Calculated properties

r2SCAN+rVV10 with HSE06 band edges run on film of magnesium fluoride (110) on yttrium fluoride (010) finished: hole barrier from MgF2 into YF3 = 0.12 eV, electron barrier from YF3 into MgF2 = -0.56 eV
r2SCAN+rVV10 with HSE06 band edges run on P4/nmm LaCuOS(001) on I213 Hg3S2Cl2(100) finished: hole barrier from LaCuOS into Hg3S2Cl2 = 1.40 eV, electron barrier from Hg3S2Cl2 into LaCuOS = 1.18 eV
r2SCAN+rVV10 with HSE06 band edges run on film of zinc telluride (110) on cubic boron nitride (110) finished: hole barrier from ZnTe into BN = 2.21 eV, electron barrier from BN into ZnTe = -1.55 eV
r2SCAN+rVV10 with HSE06 band edges run on film of rhombohedral germanium telluride (11-20) on tribarium silicate (112) finished: hole barrier from GeTe into Ba3SiO5 = 0.77 eV, electron barrier from Ba3SiO5 into GeTe = -3.46 eV
r2SCAN+rVV10 with HSE06 band edges run on I-42d AgGaSe2(101) on I-42d MgGeP2(101), fit 2 (remark: this method missed its lab check) finished: hole barrier from AgGaSe2 into MgGeP2 = 0.17 eV, electron barrier from MgGeP2 into AgGaSe2 = -0.53 eV
r2SCAN+rVV10 with HSE06 band edges run on film of t-ZrO2(101) on barium orthoplumbate (112) finished: hole barrier from ZrO2 into Ba2PbO4 = -0.822 eV, electron barrier from Ba2PbO4 into ZrO2 = 2.46 eV
r2SCAN+rVV10 with HSE06 band edges run on film of cubic zinc sulfide (110) on gadolinium scandate (100) (remark: 4f levels left out) finished: hole barrier from ZnS into GdScO3 = 1.61 eV, electron barrier from GdScO3 into ZnS = -1.26 eV
r2SCAN+rVV10 with HSE06 band edges run on film of gallium fluoride (10-14) on aluminum fluoride (10-14), coincidence cell 2 finished: hole barrier from GaF3 into AlF3 = -0.186 eV, electron barrier from AlF3 into GaF3 = -3.17 eV
HSE06 hybrid DFT run on film of zinc selenide (110) on aluminum arsenide (110) finished: hole barrier from ZnSe into AlAs = -0.62 eV [experiment: the interface of ZnSe with AlAs: valence band offset 0.4 eV (AlAs's edge is the higher)]
r2SCAN+rVV10 with HSE06 band edges run on F-43m CdS(110) on Fm-3m Cs2ZrCl6(110) finished: hole barrier from CdS into Cs2ZrCl6 = 1.82 eV, electron barrier from Cs2ZrCl6 into CdS = -0.991 eV
r2SCAN+rVV10 with HSE06 band edges run on film of silver thioarsenite (11-20) on KErS2(0001) (remark: 4f levels left out) finished: hole barrier from Ag3AsS3 into KErS2 = -0.80 eV, electron barrier from KErS2 into Ag3AsS3 = -2.22 eV
r2SCAN+rVV10 with HSE06 band edges run on film of magnesium stannide (111) on molybdenum diselenide (0001) finished: hole barrier from Mg2Sn into MoSe2 = 1.13 eV, electron barrier from MoSe2 into Mg2Sn = -0.229 eV
r2SCAN+rVV10 with HSE06 band edges run on film of magnesium silicide (110) on dysprosium oxide (110) (remark: 4f levels left out) finished: hole barrier from Mg2Si into Dy2O3 = 4.09 eV, electron barrier from Dy2O3 into Mg2Si = -0.86 eV
r2SCAN+rVV10 with HSE06 band edges run on Pna21 MgSiN2(100) on P63/mmc MoTe2(0001) finished: hole barrier from MgSiN2 into MoTe2 = -1.13 eV, electron barrier from MoTe2 into MgSiN2 = 3.25 eV
r2SCAN+rVV10 with HSE06 band edges run on film of beryllium telluride (100) on zinc diphosphide (001) finished: hole barrier from BeTe into ZnP2 = 0.813 eV, electron barrier from ZnP2 into BeTe = 1.07 eV
r2SCAN+rVV10 with dielectric-dependent hybrid r2SCAN band edges run on film of silver gallium selenide (103) on silver aluminum selenide (103), coincidence cell 4 (remark: not checked against measurements) finished: hole barrier from AgGaSe2 into AgAlSe2 = 0.39 eV, electron barrier from AgAlSe2 into AgGaSe2 = -0.79 eV